First-principles data

YCoNiP2 in I-4m2
functional: DFT-r2SCAN
C11: 295 GPa
C12: 63.3 GPa
C13: 105 GPa
C33: 235 GPa
C44: 122 GPa
C66: 82.2 GPa